Compound	Space group	Case	Theory	Remark	Result
tetragonal ZrSrO$_{3}$	I4/mcm	-	DFT (r2SCAN)	-	magnetic moment 0.00 μ_B/atom
rock salt LaSb	Fm$\bar{3}$m	-3% biaxial strain in the (001) plane	DFT (LDA)	doubtful	D(E) averaged from about 0.2 eV below to about 0.2 eV above E$_{F}$ 0.178 states/eV per atom
Mg$_{3}$Ba$_{2}$SiAs$_{2}$	P6$_{3}$/mmc	-	r²SCAN+rVV10 with independent particles and HSE06's gap, at long wavelengths	-	long-wavelength birefringence in the independent-particle approximation 0.186; independent-particle refractive index in the long-wavelength limit 3.29
ZrSi$_{5}$C$_{4}$Ge$_{2}$	Pmm2	-	DFT-PBE	-	calculated electronic band gap 0.00 eV